First-principles data

We ran r2SCAN+rVV10 shifted to the HSE06 gap on NaAg2TcF8 [P2/m] and found that its RI at 589 nm (along b) is 0.66, its refractive index at 589 nm at 44° to the c axis is 1.09 and its n(589 nm) at 37° from the a axis is 1.67.

When C₁₆H₁₄N₄S₂ [No. 7] is calculated with r2SCAN+rVV10 shifted to the HSE06 gap, the RI at 589 nm (along b) is 1.79, the index of refraction at 589 nm for light polarized perpendicular to the ab-plane is 1.92 and the refractive index at 589 nm for light polarized along a is 1.95.

We ran r2SCAN+rVV10 shifted to the HSE06 gap on C₁₂H₈N₆O₂S₂ [No. 2] and found that its n(589 nm) at 20° from the a axis is 1.43, its principal refractive index at 589 nm (24° from b) is 2.30 and its refractive index at 589 nm at 33° to the c axis is 2.56.

When NpO₂Br [No. 11] is calculated with r2SCAN+rVV10 shifted to the HSE06 gap, the n(589 nm) at 24° from the a axis is 2.37, the refractive index at 589 nm at 35° to the c axis is 2.44 and the RI at 589 nm (along b) is 2.62.

When La₉InGe₃S₂₁ [No. 146] is calculated with r2SCAN shifted to the HSE06 gap, the no(589 nm) is 2.67 and the refractive index at 589 nm for light polarized along c is 2.68.

When Cs₂NaUOF₅ [No. 107] is calculated with r2SCAN+U shifted to the HSE06 gap, the no(589 nm) is 1.57 and the refractive index at 589 nm for light polarized along c is 1.63.

We ran r2SCAN shifted to the HSE06 gap on the cadmium plutonium oxide CdPuO₄ [No. 65] and found that its refractive index at 589 nm for light polarized along a is 2.46, its RI at 589 nm (along b) is 2.10 and its refractive index at 589 nm for light polarized along c is 4.10.

We ran r2SCAN shifted to the HSE06 gap on AlGeF₅ [No. 71] and found that its refractive index at 589 nm for light polarized along a is 1.61, its RI at 589 nm (along b) is 1.58 and its refractive index at 589 nm for light polarized along c is 1.57.

We ran r2SCAN+rVV10 shifted to the HSE06 gap on C₁₅H₉F₅N₂O₃ [No. 2] and found that its n(589 nm) at 36° from the a axis is 1.67, its refractive index at 589 nm at 29° to the c axis is 1.75 and its principal refractive index at 589 nm (22° from b) is 2.02.

When K2PbGeO4 [Pmn21] is calculated with r2SCAN shifted to the HSE06 gap, the refractive index at 589 nm for light polarized along a is 1.91, the RI at 589 nm (along b) is 1.84 and the refractive index at 589 nm for light polarized along c is 1.86.

We ran r2SCAN+rVV10 shifted to the HSE06 gap on C20H28N8Na2NiO6 [P-1] and found that its n(589 nm) at 20° from the a axis is 1.58, its refractive index at 589 nm at 35° to the c axis is 1.64 and its principal refractive index at 589 nm (56° from b) is 1.79.

We ran r2SCAN+U shifted to the HSE06 gap on Li6Mn2O7 [P-1] and found that its refractive index at 589 nm at 32° to the c axis is 2.11, its principal refractive index at 589 nm (49° from b) is 2.21 and its n(589 nm) at 42° from the a axis is 2.24.

We ran r2SCAN+rVV10 shifted to the HSE06 gap on Cs₅AsP₄S₁₂ [No. 84] and found that its no(589 nm) is 2.34 and its refractive index at 589 nm for light polarized along c is 2.24.

When the calcium indium molybdenum oxide Ca₂InMoO₆ [No. 12] is calculated with r2SCAN+U shifted to the HSE06 gap, the principal refractive index at 589 nm (29° from b) is 2.20, the refractive index at 589 nm at 34° to the c axis is 2.22 and the n(589 nm) at 54° from the a axis is 2.36.

We ran r2SCAN shifted to the HSE06 gap on InSbO₄ [No. 65] and found that its refractive index at 589 nm for light polarized along a is 2.00, its RI at 589 nm (along b) is 1.95 and its refractive index at 589 nm for light polarized along c is 2.05.

In the lab, Ge (Fd-3m) shows a refractive index of 4 (rounded). In the lab, Ge (diamond, Fd-3m) shows a refractive index of 4 (300 K). We ran r2SCAN shifted to the HSE06 gap on 4H-Ge [P63/mmc] and found that its no(589 nm) is 5.07 and its refractive index at 589 nm for light polarized along c is 4.69.

We ran r2SCAN shifted to the HSE06 gap on CsCmW₂O₈ [No. 15] and found that its refractive index at 589 nm at 60° to the c axis is 2.10, its n(589 nm) at 20° from the a axis is 2.15 and its RI at 589 nm (along b) is 2.16.

When AgBiGe₂Se₆ [No. 15] is calculated with r2SCAN+rVV10 shifted to the HSE06 gap, the RI at 589 nm (along b) is 3.70, the n(589 nm) at 51° from the a axis is 3.81 and the refractive index at 589 nm at 35° to the c axis is 4.11.

When C14H13NOS [P21] is calculated with r2SCAN+rVV10 shifted to the HSE06 gap, the refractive index at 589 nm at 19° to the c axis is 1.80, the RI at 589 nm (along b) is 1.89 and the n(589 nm) at 18° from the a axis is 1.96.

When K₃(O₂)₂Cl [No. 71] is calculated with r2SCAN shifted to the HSE06 gap, the refractive index at 589 nm for light polarized along a is 1.58, the RI at 589 nm (along b) is 1.74 and the refractive index at 589 nm for light polarized along c is 1.95.

When Na₅CmO₄ [No. 71] is calculated with r2SCAN shifted to the HSE06 gap, the refractive index at 589 nm for light polarized along a is 1.86, the RI at 589 nm (along b) is 1.79 and the refractive index at 589 nm for light polarized along c is 1.88.

We ran r2SCAN shifted to the HSE06 gap on the silver copper scandium oxide AgCuSc₂O₄ [No. 187] and found that its no(589 nm) is 2.36 and its refractive index at 589 nm for light polarized along c is 2.21.

When C₁₂H₁₃CuNO₃ [No. 2] is calculated with r2SCAN+rVV10 shifted to the HSE06 gap, the n(589 nm) at 43° from the a axis is 1.63, the principal refractive index at 589 nm (17° from b) is 1.77 and the refractive index at 589 nm at 58° to the c axis is 2.15.

When the cesium antimonide CsSb [No. 19] is calculated with r2SCAN+rVV10 shifted to the HSE06 gap, the refractive index at 589 nm for light polarized along a is 3.35, the RI at 589 nm (along b) is 2.87 and the refractive index at 589 nm for light polarized along c is 3.14.